Simulation summary

| Crystal | Space group | lab value | Method | Remark | Result |
|---|---|---|---|---|---|
| U2OSe2 | Pnma | - | r2SCAN+rVV10 | the magnetic order is undecided | largest atomic moment 2.30 μB; magnetisation 0.60 T; size of the spin polarisation at Fermi level 65 %; lead of parallel spins over the best other order 1 meV per magnetic atom |
| dicalcium ferrite | P21/m | Ca2Fe2O5 (Pnma): ordered moment 4.5 μB (for Fe, 4.2 K) | r2SCAN+U | - | largest atomic moment 3.72 μB; magnetisation 0.00 T; lead of parallel spins over the best other order -331 meV per magnetic atom |
| CrVO4 | Cc | CrVO4 (CrVO4 type, Cmcm): ordered moment 2.1 μB (for Cr, neutron diffraction) | r2SCAN+U+rVV10 | - | largest atomic moment 2.32 μB; magnetisation 0.59 T; lead of parallel spins over the best other order 9 meV per magnetic atom |
| nickel cobalt oxide | Imma | NiCo2O4 (spinel, Fd-3m): saturation moment per atom 0.179 μB | r2SCAN | - | largest atomic moment 2.51 μB; magnetisation 0.35 T; size of the spin polarisation at Fermi level 100 %; lead of parallel spins over the best other order -104 meV per magnetic atom |
| Hg1 Ti1 | P4/mmm | - | PBE | - | largest atomic moment 0.79 μB; magnetisation 0.00 T; size of the spin polarisation at Fermi level 0.0 %; lead of parallel spins over the best other order -3 meV per magnetic atom |
| Co1 F1 I4 Y1 | P-42c | - | r2SCAN+U | the magnetic order is undecided | largest atomic moment 2.62 μB; magnetisation 0.00 T; lead of parallel spins over the best other order 0.0 meV per magnetic atom |
| Mn7 O12 V1 | F-43m | - | r2SCAN | - | largest atomic moment 4.23 μB; magnetisation 1.61 T; size of the spin polarisation at Fermi level 100 %; lead of parallel spins over the best other order 19 meV per magnetic atom |
| GdZnPO | R-3m | - | HSE06 | - | largest atomic moment 6.87 μB; magnetisation 0.00 T; lead of parallel spins over the best other order -3 meV per magnetic atom |